Simulation summary

GaHf2O4 (P-1) by DFT-r2SCAN -> volume of the unit cell (Z = 6) 539.7 Å³
AlAgKF5 (Pmmm, no. 47) by DFT-PBEsol -> volume of the unit cell (8 atoms) 119.4 Å³
GaAg2NaCl6 (R3, no. 146) by DFT-r2SCAN -> volume of the unit cell (hexagonal axes) 683.5 Å³, number of atoms in the cell 30
ordered In0.8Ga0.2As0.2Sb0.8 (Imm2, no. 44) by DFT-r2SCAN -> volume of the unit cell (20 atoms) 650.9 Å³
Ti3NbIr2 (P4/mmm) by DFT-r2SCAN -> volume of the unit cell (Z = 1) 93.48 Å³
Hf2YN3 (I4/mmm, no. 139) by DFT-r2SCAN -> volume of the unit cell (12 atoms) 149.4 Å³
Zn4HgS3Te2 (R3m, no. 160) by PET-OMAD-S (machine-learned potential) -> volume of the unit cell (hexagonal axes) 705.3 Å³, number of formula units Z 3
ZrS (P63/mmc) by DFT-r2SCAN -> volume of the unit cell 70.71 Å³, number of formula units Z 2
ordered Hf0.5Ti0.5O2 (Pmma, no. 51) by DFT-PBEsol -> volume of the unit cell (12 atoms) 150.7 Å³
rock-salt AlP (Fm-3m) by SevenNet-0 (machine-learned potential) -> volume of the unit cell (8 atoms) 129.7 Å³
PdFe3Sc4 (Cmmm, no. 65) by DFT-PBEsol (remark: doubtful: it relaxed to a cell whose proportions differ from the given one's by over 8%) -> volume of the unit cell 244.1 Å³, number of atoms in the cell 16
Ca2NF (R-3m) by r2SCAN+rVV10 -> volume of the unit cell (hexagonal axes, Z = 3) 181.1 Å³
HfInZnN3 (R-3m, no. 166) by DFT-r2SCAN -> volume of the unit cell (hexagonal axes) 518.0 Å³, number of atoms in the cell 36
Ni9Pa2P (R3m, no. 160) by DFT-r2SCAN -> volume of the unit cell (hexagonal axes) 466.6 Å³, number of atoms in the cell 36, volume per atom 12.96 Å³
TiSiN2O (Cc, no. 9) by MACE-MPA-0+D3(BJ) (machine-learned potential) (remark: doubtful: it relaxed to a cell whose proportions differ from the given one's by over 8%) -> volume of the unit cell 267.7 Å³, number of atoms in the cell 20, volume per atom 13.38 Å³
Mn16SiGe (C2/m, no. 12) by HSEsol -> volume of the unit cell 369.3 Å³, number of formula units Z 2